First-principles data

At the DFT-LDA level, NaCl-type ZrP shows a unit cell volume (Z = 4) of 140.8 Å³ and a volume per atom of 17.59 Å³.
According to r²SCAN+rVV10, monoclinic Sn8(SCN)7(SeCN)F8 (space group Cm, no. 8) has a unit cell volume of 1566 Å³, a number of formula units Z of 2 and a volume per atom of 19.57 Å³.
At the DFT (PBE) level, MoW2S9 (space group Cmmm) shows a unit cell volume of 677.7 Å³, a number of formula units Z of 2 and a volume per atom of 28.24 Å³.
According to DFT (PBEsol), tetragonal Cu2MgSiSe4 (space group I-42m, no. 121) has a unit cell volume of 345.0 Å³ and a number of formula units Z of 2.